Calculated properties

According to PBE+D3, rhombohedral BiSbTe₃ [R3m] has a unit cell volume (hexagonal axes, 15 atoms) of 498.7 Å³.
According to r2SCAN, LaAcAl4 [P6/mmm] has a unit cell volume (6 atoms) of 161.4 Å³.
At the r2SCAN level, monoclinic Cs₂CuSbO₄ [P2₁/m] shows a unit cell volume of 364.8 Å³ and a number of formula units Z of 2.
At the HSEsol level, LaNiC2 [Amm2] shows a unit cell volume of 107.6 Å³ and a number of formula units Z of 2.
At the HISS level, Ag4SiGeSe6 [Cm] shows a unit cell volume of 603.2 Å³, a number of formula units Z of 2 and a volume per atom of 25.13 Å³.
At the HSE06 level, Pb2MgSe3 [Immm] shows a unit cell volume of 317.9 Å³ and a number of formula units Z of 2.
According to PBE, tetragonal ZnPb₃ [I4/mmm] has a unit cell volume (8 atoms) of 229.7 Å³.
At the r2SCAN level, tetragonal Sr₂Cr₃As₂O₂ [I4̄m2] shows a unit cell volume of 305.3 Å³, a number of formula units Z of 2 and a volume per atom of 16.96 Å³.
At the r2SCAN level, ZrTi3Pt4In2Sb2 [C2] shows a unit cell volume (24 atoms) of 486.6 Å³.
At the rVV10 level, GeS2 [P42/nmc] shows a unit cell volume (6 atoms) of 136.4 Å³ and a volume per atom of 22.74 Å³.
According to r2SCAN, In2ScAl2N5 [R3m] has a unit cell volume (hexagonal axes) of 397.2 Å³, a number of formula units Z of 3 and a volume per atom of 13.24 Å³.
According to r2SCAN, orthorhombic K₃Yb(BO₃)₂ [Pnnm] has a unit cell volume of 345.1 Å³ and a number of formula units Z of 2.